1. amorphous Ni52Si29Nb19: r2SCAN (remark: a learned potential made the glass; this method failed its lab check) κ_e + κ_L at 100 K 1.81 W/mK, κ_e + κ_L at 150 K 2.57 W/mK, κ_e + κ_L at 200 K 3.28 W/mK, κ_e + κ_L at 250 K 3.96 W/mK, κ_e + κ_L at 400 K 5.97 W/mK, κ_e + κ_L at 500 K 7.28 W/mK
2. amorphous Ni₆₈Si₂₇W₅ alloy: r2SCAN (remark: a learned potential made the glass; some cells are partly ordered; this method failed its lab check) κ_e + κ_L at 600 K 11.5 W/mK
3. amorphous W₀.₆Zr₀.₄ alloy: r2SCAN (remark: a learned potential made the glass; this method failed its lab check) κ_e + κ_L at 600 K 10.5 W/mK
4. amorphous Zr51Y49: r2SCAN (remark: a learned potential made the glass; some cells are partly ordered; this method failed its lab check) κ_e + κ_L at 600 K 7.89 W/mK